Computed values

Ag2BeSiTe4 (space group I-4), Be_Si–Si_Be double antisite, charge: 0 | r2SCAN+rVV10 | energy to exchange two nearby atoms: 0.82 eV
Ta5Ge3 (space group I4/mcm), Ge and Ta on each other's sites, charge: 0 | DFT-r2SCAN | energy to exchange two nearby atoms: 3.63 eV